Calculated properties

Crystal & Space group & Method & Real relative permittivity (n² − k²) at 633 nm & Absorptive part ε$_{2}$ of the complex permittivity for 633 nm light \\
\hline
CuGe$_{3}$P$_{4}$ & Pmn2$_{1}$ & DFT (r2SCAN) & 15 & 7.7 \\
NbW$_{14}$Mo & Cmmm & DFT (r2SCAN) & 2.6 & 27 \\
colusite Cu$_{13}$Ge$_{3}$MoS$_{16}$ & - & DFT (r2SCAN) & 8.4 & 8.1 \\
HfPd5Ge & P4/mmm & DFT (r2SCAN) & 12 & 36 \\
Y$_{2}$Pd & I4/mmm & DFT (r2SCAN) & -4.6 & 15 \\
CrFe$_{2}$Pt & I4/mmm & DFT (r2SCAN) & 3.9 & 31 \\
Sr$_{2}$CuAu$_{4}$Sn$_{3}$ & P$\bar{4}$m2 & DFT (r2SCAN) & -2.2 & 18 \\
BaSrIrGe & R3m & r2SCAN+rVV10 & 0.12 & 9.0 \\